Formula & Space group & Case & Functional & Result \\
\hline
Ba$_2$Bi$_2$O$_2$Se$_3$(010) surface & C2/m & outermost layer Se (out of Ba$_2$Bi$_2$O$_2$Se$_3$), subsurface Ba$_2$Bi$_2$O$_2$Se$_2$ (out of Ba$_2$Bi$_2$O$_2$Se$_3$) and Ba$_2$Bi$_2$O$_2$Se$_3$, from the bulk band edges & r2SCAN+rVV10 & surface electron affinity (EA) 3.54 eV \\
BaVS3 & Cmc21 & (010) surface, ending in S over Ba, from the bulk band edges & DFT-r2SCAN & surface electron affinity (EA) 3.28 eV \\
Cu$_2$GeS$_2$Se$_2$Zn(110) surface & Pmn2$_1$ & thickness t = 10.0 Å & DFT (LDA) & surface electron affinity (EA) 4.24 eV \\
Bi$_4$In$_2$S$_9$(01-12) surface & P-3c1 & outermost layer S, subsurface 2 S, from the bulk band edges & DFT-HSE06 & surface electron affinity (EA) 4.28 eV \\
Ge4SeS3 & P-1 & (1-12) surface, ending in SeS over 2 S, from the bulk band edges & r2SCAN+rVV10 & surface electron affinity (EA) 4.14 eV \\
SnGeSe4 & - & sheet & vdW-DF-cx & electron affinity (EA) 5.63 eV \\
B$_7$Mg(011) surface & Imma & outermost layer 2 B, subsurface MgB$_2$, from the bulk band edges & DFT-r2SCAN & surface electron affinity (EA) 3.75 eV \\
palmierite-type Ba$_3$Nb$_2$O$_8$(0001) surface & - & outermost layer Ba, subsurface 3 O, from the bulk band edges & DFT-HSE06 & surface electron affinity (EA) -0.69 eV \\
Ir$_2$P$_2$Sr(0001) surface & P3$_2$21 & outermost layer half a plane of Ir, subsurface P, from the bulk band edges & DFT-HSE06 & surface electron affinity (EA) 3.45 eV \\
As$_2$InK$_2$Li(010) surface & Cmce & thickness t = 7.8 Å & DFT-r2SCAN & surface electron affinity (EA) 1.08 eV \\
LaMg$_2$N$_4$Nb(230) surface & Pmn2$_1$ & outermost layer half a plane of La$_2$Mg$_4$Nb$_2$N$_6$, subsurface N, from the bulk band edges & DFT-r2SCAN & surface electron affinity (EA) 0.47 eV \\
As$_2$K$_2$PbSn(11-20) surface & P3m1 & thickness t = 4.2 Å & BLYP & surface electron affinity (EA) 2.43 eV \\
C3H5LiO4 & P21/c & (010) surface, ending in H over O, from the bulk band edges & DFT-HSE06 & surface electron affinity (EA) 0.60 eV \\
BaO$_3$(011) surface & Aea2 & outermost layer half a plane of Ba, subsurface half a plane of O and O, from the bulk band edges & DFT-r2SCAN & surface electron affinity (EA) 0.60 eV \\
BaIn$_2$Se$_4$(010) surface & Fddd & outermost layer Se, subsurface 2 Ba, from the bulk band edges & DFT-HSE06 & surface electron affinity (EA) 2.72 eV \\
monoclinic GdNbO$_4$(110) surface & - & thickness t = 14.4 Å & DFT-r2SCAN & surface electron affinity (EA) 1.52 eV \\
AsFSrZn(101) surface & P4/nmm & outermost layer As, subsurface ZnF, from the bulk band edges & DFT-HSE06 & surface electron affinity (EA) 3.18 eV \\
NiF3 & - & (11-20) film, about 10 Å thick, with H for the outermost F & DFT-HSE06 & electron affinity (EA) 6.70 eV \\
AgAuF4 & I4/mcm & (100) surface, ending in 2 F over AgAu, from the bulk band edges & DFT-r2SCAN & surface electron affinity (EA) 5.97 eV \\
C2H5KN3O3PS2 & P-1 & (1-10) surface, ending in S over half a plane of H and HN, from the bulk band edges & r2SCAN+rVV10 & surface electron affinity (EA) 2.29 eV \\
Ag2In2Te3S & C2 & (110) surface, ending in Te over In, from the bulk band edges & r2SCAN+rVV10 & surface electron affinity (EA) 4.68 eV \\
orthorhombic LaGaO3 & Pnma & (001) surface, ending in 2 O over O, from the bulk band edges & DFT-r2SCAN & surface electron affinity (EA) 2.13 eV \\
Tl2CO3 & C2/m & (001) surface, ending in O over Tl, from the bulk band edges & DFT-HSE06 & surface electron affinity (EA) 2.59 eV \\
Ca$_2$CrNbO$_6$(001) surface & P2$_1$/c & outermost layer Ca$_2$O$_2$, subsurface 2 O, from the bulk band edges & DFT-HSE06 & surface electron affinity (EA) 0.89 eV \\